Q: What does r²SCAN+rVV10 give for YAgTe2 in P3m1?
A: The Pugh ratio (K/G) is 3.89, the vl is 3.33 km s⁻¹, the shear-wave speed cs is 1.46 km s⁻¹, the average acoustic velocity is 1.65 km s⁻¹, the θD is 155 K and the amorphous limit of the lattice thermal conductivity is 0.35 W/mK.

Task: estimate the r²SCAN result for α-tungstic oxide in No. 130.
Answer: average Bader volume of W 8.9 Å³ and average Bader volume of O 14.6 Å³

Q: What does MACE-MPA-0 (machine-learned potential) give for IrIn2 in Fm-3m?
A: The shear modulus (VRH average) is 21.17 GPa, the E_VRH is 59.11 GPa, the c11 is 123.6 GPa, the c12 is 80.27 GPa, the c44 is 20.84 GPa and the Poisson's ratio (Hill) is 0.396.

Task: estimate the r²SCAN with the coupling to phonons result for Al4 Ba4 Ge3 Si1 in No. 194.
Answer: Sommerfeld coefficient γ (r2SCAN, SOC-corrected where applicable) 24.30 mJ/(mol K²)

Q: What does WC give for Zr3Ni3Al2Ga intermetallic in No. 38 (same cell size and shape as Zr3Pt3Al2Ga)?
A: The electronic density of states near the Fermi level (within about 0.2 eV) is 0.532 states/eV per atom.

Q: What does PET-OMat-S+D3(BJ) (machine-learned potential) give for Au1 Cl1 S1 in No. 2?
A: The lowest optical-branch frequency at the BZ center (negative for an imaginary mode) is 55.11 cm⁻¹.

Task: estimate the r²SCAN result for Mg4InSe5 (magnesium indium selenide) in No. 139.
Answer: volume per atom 21.6 Å3/atom

Q: What does r²SCAN give for HfNiRhAl intermetallic in No. 216?
A: The average Bader volume of Hf is 12.4 Å³, the average Bader volume of Ni is 15.6 Å³, the average Bader volume of Rh is 22.6 Å³ and the average Bader volume of Al is 8.2 Å³.

Q: What does rev-vdW-DF2 give for Hf2TaNbGe2 in P-4m2?
A: The formation energy from the elements is -0.57 eV per atom.

Q: What does r²SCAN+rVV10 give for As3 Ge3 K1 in No. 62?
A: The root mean square displacement (RMSD) of K along the crystallographic a axis at 298 K is 0.197 Å, the root-mean-square displacement of potassium atoms along b at 298 K is 0.147 Å, the u_rms of K along c at 298 K is 0.154 Å, the root mean square displacement (RMSD) of Ge along the crystallographic a axis at 298 K is 0.117 Å, the root-mean-square displacement of germanium atoms along b at 298 K is 0.098 Å and the u_rms of Ge along c at 298 K is 0.125 Å.

Task: estimate the r²SCAN result for C8H4N2 in No. 14 (remark: doubtful).
Answer: me* 2.81 mₑ

Task: estimate the r²SCAN+U result for Ba4U3O10 (barium uranium oxide) in No. 5.
Answer: valence band effective density of states Nv at room temperature 5.2e+19 cm^-3 and ΔE to next VB (same spin) 0.01 eV